{"compound": "Co3 Cu2 Ho1(10-11) surface", "space_group": "P6/mmm", "system": "Cu-terminated, with Co beneath and, on the other side, HoCo₂-terminated, with Cu beneath", "method": "r2SCAN", "γ_avg [J/m^2]": 1.97, "tensile surface stress averaged over both faces and all in-plane directions [N/m]": 1.4}